r2SCAN+rVV10 shifted to the HSE06 gap gives C4H6N4O4 [P-1] a direct absorption onset at α = 1 μm⁻¹ of 4.12 eV, a computed absorption onset relative to the band gap of 1.20 eV, a direct absorption onset at α = 10 μm⁻¹ of 4.16 eV, an α_dir(589 nm) of 0.00 per μm and a theoretical maximum power conversion efficiency of a 0.5 μm thick solar cell from direct absorption of 1.8 %.
r2SCAN+rVV10 shifted to the HSE06 gap predicts that C14H16N2S2 [P21/c] has a direct absorption onset at α = 1 μm⁻¹ of 4.47 eV, a computed absorption onset relative to the band gap of 0.09 eV, a direct absorption onset at α = 10 μm⁻¹ of 4.56 eV, an α_dir(589 nm) of 0.00 per μm and a theoretical maximum power conversion efficiency of a 0.5 μm thick solar cell from direct absorption of 0.0 %.
r2SCAN+rVV10 shifted to the HSE06 gap predicts that CsRb5Cl6 [C2/m] has a direct absorption onset at α = 1 μm⁻¹ of 6.33 eV, a computed absorption onset relative to the band gap of 0.02 eV, a direct absorption onset at α = 10 μm⁻¹ of 7.15 eV, an α_dir(589 nm) of 0.00 per μm and a theoretical maximum power conversion efficiency of a 0.5 μm thick solar cell from direct absorption of 0.0 %.
r2SCAN+rVV10 shifted to the HSE06 gap gives K2CuCl3 [Pnma] a direct absorption onset at α = 1 μm⁻¹ of 4.14 eV, a computed absorption onset relative to the band gap of 0.07 eV, an α_dir(589 nm) of 0.00 per μm and a theoretical maximum power conversion efficiency of a 0.5 μm thick solar cell from direct absorption of 0.0 %.
r2SCAN shifted to the HSE06 gap predicts that NaCaTmF6 [P3] (remark: 4f levels left out) has a direct absorption onset at α = 1 μm⁻¹ of 9.98 eV, a computed absorption onset relative to the band gap of 0.06 eV, a direct absorption onset at α = 10 μm⁻¹ of 10.53 eV, an α_dir(589 nm) of 0.00 per μm and a theoretical maximum power conversion efficiency of a 0.5 μm thick solar cell from direct absorption of 0.0 %.
r2SCAN+U+rVV10 shifted to the HSE06 gap gives KZnMnCl5 [C2/c] a direct absorption onset at α = 1 μm⁻¹ of 5.41 eV, a computed absorption onset relative to the band gap of 0.36 eV, a direct absorption onset at α = 10 μm⁻¹ of 5.64 eV, an α_dir(589 nm) of 0.00 per μm and a theoretical maximum power conversion efficiency of a 0.5 μm thick solar cell from direct absorption of 0.0 %.
r2SCAN+rVV10 shifted to the HSE06 gap predicts that GaAlS3 [C2/m] has a direct absorption onset at α = 1 μm⁻¹ of 2.95 eV, a computed absorption onset relative to the band gap of 0.05 eV, a direct absorption onset at α = 10 μm⁻¹ of 4.11 eV, an α_dir(589 nm) of 0.00 per μm and a theoretical maximum power conversion efficiency of a 0.5 μm thick solar cell from direct absorption of 4.2 %.
r2SCAN+U+rVV10 shifted to the HSE06 gap gives Mg2CoI6 [P-31m] a direct absorption onset at α = 1 μm⁻¹ of 3.04 eV, a computed absorption onset relative to the band gap of 0.10 eV, a direct absorption onset at α = 10 μm⁻¹ of 3.47 eV, an α_dir(589 nm) of 0.00 per μm and a theoretical maximum power conversion efficiency of a 0.5 μm thick solar cell from direct absorption of 4.2 %.
r2SCAN+rVV10 shifted to the HSE06 gap predicts that CsAg3Se2 [P-3m1] has a direct absorption onset at α = 1 μm⁻¹ of 3.05 eV, a computed absorption onset relative to the band gap of 0.41 eV, a direct absorption onset at α = 10 μm⁻¹ of 3.35 eV, an α_dir(589 nm) of 0.00 per μm and a theoretical maximum power conversion efficiency of a 0.5 μm thick solar cell from direct absorption of 3.3 %.
r2SCAN+rVV10 shifted to the HSE06 gap predicts that K2NaIn3Cl6 [C2/m] has a direct absorption onset at α = 1 μm⁻¹ of 3.72 eV, a computed absorption onset relative to the band gap of 0.32 eV, a direct absorption onset at α = 10 μm⁻¹ of 3.89 eV, an α_dir(589 nm) of 0.00 per μm and a theoretical maximum power conversion efficiency of a 0.5 μm thick solar cell from direct absorption of 0.7 %.
r2SCAN+rVV10 shifted to the HSE06 gap gives Ba2SeBr2 [R-3m] a direct absorption onset at α = 1 μm⁻¹ of 4.26 eV, a computed absorption onset relative to the band gap of 0.20 eV, a direct absorption onset at α = 10 μm⁻¹ of 4.33 eV, an α_dir(589 nm) of 0.00 per μm and a theoretical maximum power conversion efficiency of a 0.5 μm thick solar cell from direct absorption of 0.0 %.
r2SCAN+U shifted to the HSE06 gap gives NiNb2O6 [C2/m] a direct absorption onset at α = 1 μm⁻¹ of 3.44 eV, a computed absorption onset relative to the band gap of 0.40 eV, a direct absorption onset at α = 10 μm⁻¹ of 3.88 eV, an α_dir(589 nm) of 0.00 per μm and a theoretical maximum power conversion efficiency of a 0.5 μm thick solar cell from direct absorption of 1.3 %.